Calculated properties

LDA run on NaH (P6₃/mmc) finished: volume of the unit cell = 52.65 Å³, number of atoms in the cell = 4
r²SCAN run on CuAu4Ge (C2/m) finished: volume of the conventional unit cell = 210.2 Å³, number of atoms in the cell = 12, volume per atom = 17.52 Å³